First-principles data

Calculations on a barium vacancy (VBa) in Au₂BaO₈Sr₄ in I4/mmm, no. 139 with r2SCAN with HSE06 band edges (remark: further charges may be stable) yield a number of unpaired electrons in the -1 charge state of 1 and a number of unpaired electrons in the -2 charge state of 0.00.